Simulation summary

compound & space group & system & functional & remark & result \\
\hline
TiB2(0001)/NiSb(10-10) interface, coincidence cell 2 & - & - & r²SCAN+rVV10 & - & ideal work of separation (W_sep) 3.08 J/m²; shortest interatomic distance across the interface 2.57 angstrom; contact potential V_c 0.165 eV \\
LaAl2Ge2 & P-3m1 & - & PBEsol & - & average DOS within approximately ±0.2 eV of the Fermi level 0.376 states/eV per atom \\
Zr2MnIr & P4/mmm & - & r2SCAN & With all its spins parallel, the crystal lies 4.1 meV per spin above this order in r2SCAN, which is far less than in the model. So its spins don't follow the model, and none of these values can be relied on & average manganese spin moment with its induced spin polarisation included 2.06 μB \\
TiGeSi & C2/c & neutral Ge vacancy, Ge-rich & r2SCAN & - & defect formation energy 1.75 eV \\
CuMgIn4S8 & R3m & - & r2SCAN & - & atomic volume 21.6 Å^3/atom \\
Co4Rh5 & I4/mmm & - & r2SCAN & - & nearest-neighbour Co–Co distance 2.51 angstrom; nearest-neighbour Rh–Rh distance 2.58 angstrom \\
Mg2GeO4 & Imma & Mg_{Ge} & r²SCAN with HSE06 band edges & - & PL FWHM (300 K, electron capture, initial charge -1) 0.71 eV \\
Y3Mg3PdCuGa & P-6 & - & r2SCAN & - & Y 4d orbital occupancy per atom 2.2; centroid of the occupied Y 4d PDOS (E_F = 0) -1.73 eV; Pd 4d orbital occupancy per atom 9.3; centroid of the occupied Pd 4d PDOS (E_F = 0) -3.46 eV; Cu 3d orbital occupancy per atom 9.8; centroid of the occupied Cu 3d PDOS (E_F = 0) -3.10 eV \\
Ga4PAsSb2 & Amm2 & - & r2SCAN & - & atomic volume 25.0 Å^3/atom \\
CeBi2O4Br & P4/mmm & - & r²SCAN+U & - & closest Bi–O contact distance 2.26 angstrom; closest Ce–O contact distance 2.47 angstrom; closest Bi–Br contact distance 3.50 angstrom \\
Li/AlSb(001) interface & - & - & r2SCAN & - & interfacial energy -2.10 J/m² \\
Mg2AlTaN4 & Pmn21 & C_{N} (site 3 of 3), 1-in-16 replacement & PBEsol & - & total spin magnetic moment of the cell 1 μB; highest spin moment of any atom 0.396 μB \\
LaInS3 & Pnma & S_{In} & r²SCAN with HSE06 band edges & further charges may be stable & ZPL of the conduction-band-to-defect transition (initial charge state +2) 1.62 eV; E_rel (e⁻ capture at q = +2) 0.27 eV; mean phonon energy E_ph for capture of an electron by the +2 charge state 27 meV; classical energy barrier to non-radiative electron capture by the defect in charge state +2 1.66 eV; free-to-bound emission peak (radiative electron capture, initial q = +2) 1.34 eV; PL FWHM (300 K, electron capture, initial charge +2) 0.29 eV \\
Mg2PtAl & P63/mmc & - & PBEsol & - & lowest q = 0 optical phonon frequency ν_opt (minus sign if imaginary) 72.57 1/cm \\
CuAsTe2 & Pnma & - & r²SCAN+rVV10 & - & B/G ratio 2.15; longitudinal sound velocity v_L 3.21 km/s; speed of sound (transverse waves) 1.72 km/s; mean sound velocity v_m 1.92 km/s; characteristic Debye temperature Θ 192 K; κ_L,min 0.42 W m-1 K-1 \\
Cr2S3 & R-3c & - & r2SCAN & - & energy separation between the spin-up and spin-down valence band maxima 0.34 eV; E_CBM(opposite spin) − E_CBM 0.33 eV \\